{"formula": "GaAlGeSiAs2", "sg": "P3m1, trigonal", "case": "temperature: 300", "xc": "Boltzmann equation in PET-MAD, on a structure that the potential relaxed and DFT didn't", "orientationally averaged κ_ph at room temperature from the BTE with MLIP force constants [W/(m·K)]": 44.76, "MLIP-BTE lattice thermal conductivity κ_L in the best-conducting direction at room temperature [W/(m·K)]": 47.45, "lattice thermal conductivity along the least conductive direction at room temperature (BTE, machine-learned potential) [W/(m·K)]": 39.39, "ratio of κ_L along the most conductive direction to that along the least conductive at room temperature (Boltzmann transport, ML interatomic potential)": 1.20, "MLIP-BTE average κ_lat at room temperature with no isotope scattering [W/(m·K)]": 47.33, "mean relative phonon linewidth at room temperature (BTE, machine-learning potential) [%]": 0.32}
{"formula": "RbHoO2", "sg": "P63/mmc", "case": "temperature: 300", "xc": "Boltzmann equation in PET-OMat, on a structure that the potential relaxed and DFT didn't", "orientationally averaged κ_ph at room temperature from the BTE with MLIP force constants [W/(m·K)]": 6.85, "MLIP-BTE lattice thermal conductivity κ_L in the best-conducting direction at room temperature [W/(m·K)]": 8.34, "lattice thermal conductivity along the least conductive direction at room temperature (BTE, machine-learned potential) [W/(m·K)]": 3.85, "ratio of κ_L along the most conductive direction to that along the least conductive at room temperature (Boltzmann transport, ML interatomic potential)": 2.17, "MLIP-BTE average κ_lat at room temperature with no isotope scattering [W/(m·K)]": 6.89, "mean relative phonon linewidth at room temperature (BTE, machine-learning potential) [%]": 2.25}
{"formula": "CoZnIn2", "sg": "P4_2/mnm, tetragonal", "case": "temperature: 300", "xc": "Boltzmann equation in PET-MAD, on a structure that the potential relaxed and DFT didn't", "remark": "without scattering by electrons", "orientationally averaged κ_ph at room temperature from the BTE with MLIP force constants [W/(m·K)]": 2.29, "MLIP-BTE lattice thermal conductivity κ_L in the best-conducting direction at room temperature [W/(m·K)]": 2.31, "lattice thermal conductivity along the least conductive direction at room temperature (BTE, machine-learned potential) [W/(m·K)]": 2.28, "ratio of κ_L along the most conductive direction to that along the least conductive at room temperature (Boltzmann transport, ML interatomic potential)": 1.02, "MLIP-BTE average κ_lat at room temperature with no isotope scattering [W/(m·K)]": 2.30, "a-axis lattice thermal conductivity at room temperature (BTE, machine-learned potential) [W/(m·K)]": 2.28}